trigonal AlSe<sub>3</sub>Si in P-31m, no. 162 / r2SCAN+rVV10 / total spin moment: 0.00 μB per formula unit
monoclinic F<sub>11</sub>Hf<sub>2</sub>LiNi in C2/m, no. 12 / PBE+U (remark: another spin order may be lower) / total spin moment: 2.00 μB per formula unit